According to r2SCAN+rVV10, BiN2F3 [P21/m, No. 11] has an electric field gradient Vzz at Bi of -36.3 ×10²¹ V/m², an asymmetry parameter η of the Bi EFG tensor of 0.37, a modulus of the bismuth nuclear quadrupole coupling e²Qq/h of 370 MHz and a highest Bi NQR frequency of 61.0 MHz.
At the r2SCAN+SOC level, Fe2TaTi [Fm-3m, No. 225] shows a μ_orb of Ti (spins ∥ a) of -0.035 Bohr magnetons, a μ_orb of Ta (spins ∥ a) of -0.007 Bohr magnetons and a μ_orb of Fe (spins ∥ a) of 0.029 Bohr magnetons.
According to r2SCAN+U, the (0001) face of tungstia [R3, No. 146] (remark: may be polar) has a surface energy of 0.86 J/m^2.
According to r2SCAN meta-GGA, InCuLa2 [Fm-3m, No. 225] has a position of the reflectivity dip of 650 nm and a reflectance R(λ_dip) of 52 %.